Within r2SCAN+rVV10, CuMnTe3 (P-1) is found to have a calculated energy gap of 0.00 eV. Within hybrid DFT (HSE06), D-type Er2S3 (remark: 4f levels left out) is found to have a calculated energy gap of 2.31 eV. Experimentally, it has a band gap of 2.58 eV (monoclinic, single crystal). In2GaP2As (Cm) was studied in hybrid DFT (HSE06), where its calculated energy gap equals 1.23 eV. Within hybrid DFT (HSE06), CaLaCuSeS2 (Cmcm) is found to have a calculated energy gap of 2.17 eV. Within hybrid DFT (HSE06), a 2D slab of Ge8SeS3Te4 is found to have a calculated energy gap of 0.99 eV. Within hybrid DFT (HSE06), Li2PaS3 (C2/m) is found to have a calculated energy gap of 1.93 eV. K2AgAuTe2 (C2/m) was studied in r2SCAN+D3(BJ), where its calculated energy gap equals 2.12 eV. Within DFT (r2SCAN), HfW6O12 (R-3) is found to have a calculated energy gap of 0.00 eV.